Calculated properties

cubic Te1 Zn1 (space group F-43m, No. 216), B hopping between interstitial positions, zinc-blende, q=+1; HSE06; 3D migration energy barrier E_m 0.99 eV
NiSi(001) (Pnma)/SbI3(01-12) (R-3) interface; r2SCAN+rVV10; closest atomic contact across the interface 2.50 Å; interface dipole -0.335 eV
Ni6RhCu (space group Fmmm); r2SCAN; cell volume per atom 11.1 A^3/atom
tetragonal Ge1 S4 Zn2 (space group I-42m, No. 121); HSE06; theoretical minimum direct band gap 3.60 eV; theoretical electronic band gap E_g with SOC included 3.58 eV; theoretical density 3.63 g/cm^3; E_compound − E_competing phases 17 meV/atom